Computed values

At the DFT (r2SCAN) level, V2Pd9Sb (P4/mmm, No. 123) shows an average volume per atom of 15.2 A^3/atom.